DFT results

| Formula | Symmetry | Case | Method | Result |
|---|---|---|---|---|
| Y3Ag2Ga3 | Cmcm | - | r2SCAN meta-GGA | nearest-neighbour Ga–Ga distance 2.55 Å; shortest Ag–Ga distance 2.60 Å; shortest Y–Ga distance 3.07 Å |
| NaLiO2 | P63/mmc, no. 194 | - | r2SCAN shifted to the HSE06 gap | optical absorption edge at 1 μm⁻¹ (direct transitions only) 3.73 eV; calculated absorption onset energy minus bandgap 0.02 eV; optical absorption edge at 10 μm⁻¹ (direct transitions only) 6.65 eV; α_dir(589 nm) 0.00 per μm; limiting efficiency of a 0.5-micrometre-thick solar cell based on the direct absorption spectrum 0.4 % |
| MgAl2SiN4 | Pmn21, no. 31 | - | r2SCAN+rVV10 | shear modulus 122 GPa; Young modulus 305 GPa |
| CuV2O6 | P-1 | -2.4% biaxial strain in the (001) plane | mBJ | calculated energy band gap 2.37 eV |
| defect chalcopyrite CdAl2Te4 | - | - | r2SCAN+rVV10 | calculated minimum direct band gap with spin-orbit coupling 1.96 eV |
| Pd3Te2 | R32, no. 155 | - | PBEsol with spin–orbit coupling | ħω_p,a 3.7 eV; ħω_p,c 3.8 eV |
| AgBi3O6 | Cmc21, no. 36 | - | r2SCAN meta-GGA | σ_abs/V for a small spherical nanoparticle in water at λ = 400–700 nm 6.8 μm²/μm³; σ_abs/V for a small spherical nanoparticle in water at λ = 700–1350 nm 9.4 μm²/μm³ |
| ScNbGe | P4/nmm, no. 129 | - | r2SCAN meta-GGA | formation energy -0.72 eV per atom |
| wurtzite aluminum nitride | - | Y_Al–V_N complex | HSE06 hybrid DFT | triple donor level (+2/+3) above E_v 0.83 eV; triple donor level (+2/+3) below E_c 4.77 eV; double donor level (+1/+2) above E_v 1.24 eV; double donor level (+1/+2) below E_c 4.36 eV; donor level (0/+1) above E_v 3.76 eV; donor level (0/+1) below E_c 1.84 eV |
| YbTaO4 | P2/c | (010) surface, ending in 2 O over Yb, from the bulk band edges | HSE06 hybrid DFT | E_vac − E_VBM 8.83 eV |
| K2Cu2PdBr6 | C2/m, no. 12 | - | r2SCAN+rVV10 shifted to the HSE06 gap | static refractive index n(0) 2.17; ion-clamped dielectric constant 4.71; refractive index at 589 nm 3.23; long-wavelength birefringence 0.494; birefringence Δn at 589 nm 2.315; optical absorption edge at 1 μm⁻¹ (direct transitions only) 1.84 eV |
| Ca3BN3 | P4/mmm, no. 123 | - | r2SCAN meta-GGA | average linear CTE at 1000 K 13.8 ppm/°C |
| Sr3TiMo2O9 | C2, no. 5 | - | r2SCAN+U shifted to the HSE06 gap | 589 nm refractive index along an indicatrix axis inclined at 37° to a 0.73; refractive index along the b axis at 589 nm 1.98; refractive index at 589 nm at 36° to the c axis 2.11 |
| Au5ZnBi | P4/mmm | - | HSE06 hybrid DFT | calculated band-gap energy (incl. SOC) 0.00 eV |
| Sr4MgZnAl2In4 | P1, no. 1 | - | GGA-PBEsol | v_L (polycrystal) 3.965 km/s; v_t (polycrystal) 2.356 km/s; Debye temperature (elastic) 258.9 K |
| YRhAl | P-62m, no. 189 | - | r2SCAN meta-GGA | bare intraband plasma frequency ħω_p 3.52 eV; lowest unscreened intraband plasma energy over electric-field directions 2.88 eV; lowest plasmon energy ħω_pl 15.15 eV; fraction of incident sunlight absorbed by an opaque specimen 40 %; luminous transmittance of a 10 nm thick film 28 %; width of the hyperbolic frequency range 0.00 eV |
| Cu2SeCl2 | C2/c | - | r2SCAN meta-GGA | principal component of the electric field gradient at the copper site -4.96 ×10²¹ V/m²; electric field gradient asymmetry η at the copper nucleus 0.37; unsigned quadrupole coupling constant (QCC) of Cu 26.4 MHz; highest NQR transition frequency for Cu 13.5 MHz; principal component of the electric field gradient at the selenium site 18.4 ×10²¹ V/m²; electric field gradient asymmetry η at the selenium nucleus 0.28 |
| BeTa | Cmcm | on the lattice of BeZr | PBEsol+SOC | DOS near E_F (about ±0.2 eV) 0.805 states/eV per atom; mean carrier speed at the Fermi energy 3.806 10⁵ m/s |
| Cs2Mn3S4 | Ibam | - | r2SCAN+rVV10 | average phonon frequency of the Cs atoms 63 1/cm; average phonon frequency of the Mn atoms 174 1/cm; average phonon frequency of the S atoms 226 1/cm |
| MgVCl4 | P2/m, no. 10 | - | r2SCAN with spin–orbit coupling | MCA constant 0.018 MJ/m³; MCA energy 0.014 meV per magnetic atom |
| C10H11NO4 | P-1 | - | HSE06 hybrid DFT | calculated direct gap E_g^dir 3.88 eV; calculated band-gap energy (incl. SOC) 3.69 eV |
| Zr6AuBi2 | P-62m, no. 189 | - | r2SCAN meta-GGA | shear modulus 56 GPa; Young modulus 144 GPa |
| CsRbPb2As2 | P3m1 | - | r2SCAN+rVV10 | conduction-band effective mass 0.32 mₑ |
| Ca2Pd4Ge3Si | P-4m2, no. 115 | - | r2SCAN meta-GGA | imaginary part of the interband dielectric function at 0.5 eV 43; imaginary part of the interband dielectric function at 0.75 eV 59; imaginary part of the interband dielectric function at 1 eV 36; imaginary part of the interband dielectric function at 1.25 eV 33; imaginary part of the interband dielectric function at 1.5 eV 20; imaginary part of the interband dielectric function at 2 eV 10 |